{"compound": "Al3ScN4", "space_group": "Pm, #6", "method": "PBEsol", "unit cell volume [Å³]": 91.09, "number of formula units Z": 1}
{"compound": "ZnAuZr2", "space_group": "Pmmm, #47", "method": "OFR2", "unit cell volume (Z = 1) [Å³]": 74.31}
{"compound": "cubic TiBr4", "method": "r²SCAN", "unit cell volume (Z = 8) [Å³]": 1554}
{"compound": "cubic perovskite RuSrO3", "method": "PBEsol", "unit cell volume (Z = 1) [Å³]": 59.80}
{"compound": "Ag2Pt5Zr", "space_group": "I4/mmm, #139", "method": "r²SCAN", "unit cell volume [Å³]": 260.5, "number of atoms in the cell": 16}
{"compound": "ThZnN2", "space_group": "Pmmn, #59", "method": "PBEsol", "unit cell volume [Å³]": 120.8, "number of atoms in the cell": 8}
{"compound": "Ac3TlSe2", "space_group": "Immm, #71", "method": "r2SCAN+rVV10", "unit cell volume [Å³]": 408.8, "number of formula units Z": 2, "volume per atom [Å³]": 34.07}
{"compound": "Hf2CuAl", "space_group": "Pmmm", "method": "r²SCAN", "unit cell volume [Å³]": 70.31, "number of formula units Z": 1, "volume per atom [Å³]": 17.58}
{"compound": "SnKRbCsBS5", "space_group": "P-1, #2", "method": "r2SCAN+rVV10", "unit cell volume [Å³]": 576.2, "number of atoms in the cell": 20}
{"compound": "CuAu-ordered AlGaN2", "space_group": "P-4m2", "method": "PET-OMAD-S (machine-learned potential)", "unit cell volume (4 atoms) [Å³]": 43.72}
{"compound": "Bi4Nb3Ta", "space_group": "Pmm2, #25", "method": "PET-MAD-S 1.6+D3(BJ) (machine-learned potential)", "unit cell volume [Å³]": 180.7, "number of formula units Z": 1}
{"compound": "Sr7Mg16HgO24", "space_group": "Fmm2", "method": "PBE0", "unit cell volume [Å³]": 2327, "number of formula units Z": 4}
{"compound": "zinc-blende PbS", "method": "PET-OMat-S (machine-learned potential)", "unit cell volume (8 atoms) [Å³]": 291.4, "volume per atom [Å³]": 36.42}
{"compound": "In3Ga2Al2As7", "space_group": "I-4m2", "method": "PET-MAD-S 1.6+D3(BJ) (machine-learned potential)", "unit cell volume (Z = 2) [Å³]": 693.5, "volume per atom [Å³]": 24.77}
{"compound": "TaCrMo2P4", "space_group": "Pmm2", "method": "PBEsol", "unit cell volume [Å³]": 111.7, "number of atoms in the cell": 8}
{"compound": "HfTe2", "space_group": "Pa-3, #205", "method": "r2SCAN+D3(BJ)", "unit cell volume (Z = 4) [Å³]": 351.6}